Computed values

r²SCAN predicts that intermetallic NbCu2Al [P4/mmm] has a volume of the conventional unit cell (4 atoms) of 55.19 Å³ and a volume per atom of 13.80 Å³.
rVV10 predicts that CdI2-type SnSe2 has a volume of the conventional unit cell (Z = 1) of 80.98 Å³ and a volume per atom of 26.99 Å³.
r2SCAN+rVV10 gives platinum carbide (PtC) [R-3m] a volume of the conventional unit cell (hexagonal axes, 12 atoms) of 144.5 Å³.
HSE gives magnesium mercury zinc telluride (MgHg2ZnTe4) [Pmm2] a volume of the conventional unit cell of 266.1 Å³ and a number of atoms in the cell of 8.